crystal, symmetry, functional, result
HfO2, Pbcn, r2SCAN, cell volume 147.0 Å³; number of formula units Z 4; volume per atom 12.25 Å³
Cs₂AgPuCl₆, Fm-3m, r²SCAN+U, cell volume 1284 Å³; number of formula units Z 4
TaSe4, P4/mcc, r2SCAN, cell volume 229.1 Å³; number of atoms in the cell 10
Pt₃Ge₅, C2/m, r2SCAN, cell volume 576.3 Å³; number of formula units Z 4
CoAuSi₂, Pmn2₁, MACE-MPA-0 (machine-learned potential), cell volume (8 atoms) 112.5 Å³
β-sodium azide, -, MACE-MPA-0 (machine-learned potential), cell volume (hexagonal axes) 192.2 Å³; number of formula units Z 3; volume per atom 16.02 Å³
Ga₃N₂Sb, Cm, PBEsol, cell volume 384.6 Å³; number of atoms in the cell 24
Ba₂Ta₂O₇, Imma, PBEsol, cell volume 643.2 Å³; number of formula units Z 4; volume per atom 14.62 Å³
Co₂Au₂In₃Al₃, Pm, PBE, cell volume 180.4 Å³; number of formula units Z 1; volume per atom 18.04 Å³
BaSr₄O₅, C2/m, r²SCANh, cell volume 357.8 Å³; number of formula units Z 2
Cu2InGaSe4, I-4, WC, cell volume 383.0 Å³; number of atoms in the cell 16
Sn₃PbSe₄, Pm-3m, LDA, cell volume 207.3 Å³; number of formula units Z 1
sodium perrhenate, I4₁/a, PBEsol, cell volume 334.6 Å³; number of atoms in the cell 24
C₂₄H₂₂K₂O₁₂P₄, P-1, r²SCAN+rVV10, cell volume (64 atoms) 647.0 Å³
EuRhGaAl₃, Pmma, PBE+U, cell volume 230.9 Å³; number of atoms in the cell 12
LiTa(BO₃)₂, R-3, HSE06, "cell volume (hexagonal axes, 30 atoms) 300.0 Å³; volume per atom 10.00 Å³"